DFT results

r2SCAN+rVV10 run on FrAs2 (C2/m) finished: m_h* (4° from c) = 0.40 m0, effective hole mass parallel to b = 1.7 m0, hole effective mass at 4° from the a* axis = 2.5 m0
r²SCAN run on SrCaAu2As2 (P-3m1) finished: real part of the relative permittivity at 633 nm = 18, imaginary permittivity ε″ at 633 nm = 13
r²SCAN run on Ba2Mg5Zn4 (C2/m) finished: stiffness coefficient c55 = 8.4 GPa, stiffness coefficient c66 = 17.8 GPa
r²SCAN run on Ce3YN4 (Cmmm) finished: absorptive part of the interband relative permittivity at 0.5 eV = 19, absorptive part of the interband relative permittivity at 0.75 eV = 12, absorptive part of the interband relative permittivity at 1 eV = 8.1, absorptive part of the interband relative permittivity at 1.25 eV = 4.8, absorptive part of the interband relative permittivity at 1.5 eV = 4.3, absorptive part of the interband relative permittivity at 2 eV = 4.3
r2SCAN+rVV10 run on cubic La2O3 (110) on KTbS2 (10-11) finished: interface separation energy = 0.751 J/m^2, minimum interfacial distance = 2.26 Å, interfacial dipole = -1.67 eV
r2SCAN+U run on Cu2Cd3O5 (P21/c) finished: bulk modulus B_0 = 147 GPa
r2SCAN with HSE06 band edges run on InGaN2 (Pmc21), N vacancy, site 2b at 0.5 0.36 0.14, in equilibrium with the phases into which the crystal would decompose (remark: further charges may be stable) finished: formation energy in the +1 charge state with the Fermi level at the valence band maximum = -0.03 eV, formation energy in the 0 charge state with the Fermi level at the valence band maximum = 1.54 eV
r2SCAN+U run on MnCr2WO8 (Cmmm) finished: stiffness coefficient c11 = 560 GPa, stiffness coefficient c12 = 28.8 GPa, stiffness coefficient c13 = 167 GPa, stiffness coefficient c22 = 418 GPa, stiffness coefficient c23 = 134 GPa, stiffness coefficient c33 = 460 GPa
SevenNet-l3i5 (machine-learned potential) run on Sc2Fe3Ir (R-3m) finished: V/N = 14.7 Å^3/atom
r²SCAN run on CaGaO(BO3) (Ccc2), (110) face, outermost layer Ca, subsurface O and B finished: surface formation energy = 0.71 J/m^2
r2SCAN with HSE06 band edges run on double perovskite Ba2YSbO6, yttrium antisite on the barium site (Y_Ba) (remark: further charges may be stable) finished: transition level ε(1-/1+) measured from the VBM = 4.24 eV, transition level ε(1-/1+) measured down from the CBM = 1.48 eV, transition level ε(3-/1-) measured from the VBM = 4.58 eV, transition level ε(3-/1-) measured down from the CBM = 1.14 eV
r²SCAN run on Sc6Ge2TeS3 (C2/m) finished: resistivity × MFP, worst axis = 39.5 ×10⁻¹⁶ Ω m²
r2SCAN+U run on Ca2MnRhO6 (C2/m) finished: magnitude of e²qQ/h at the Mn site = 1.50 MHz, highest-frequency Mn NQR line = 0.443 MHz, V_zz at the Rh nucleus = 2.38 ×10²¹ V/m², EFG asymmetry parameter η at the Rh site = 0.84
r2SCAN+rVV10 shifted to the HSE06 gap run on C13H9FN2O4 (P21) finished: index of refraction for b-polarized light (589 nm) = 1.72, refractive index at 589 nm for light polarized at 39° to a = 1.73, index of refraction at 589 nm for light polarized 28° from the c-axis = 1.86
r2SCAN+U run on KCr3O8 (C2/m) finished: rate of change of the top mode's frequency with pressure = 2.5 cm-1/GPa, mode Grüneisen parameter γ of the highest optical phonon = 0.07, lowest mode gamma of vibrations at 50 cm-1 or higher = 0.0, incompressibility = 27 GPa
r²SCAN run on Tl3CuCd2F9 (C2/m) finished: magnetization M = 0.07 Bohr magnetons per atom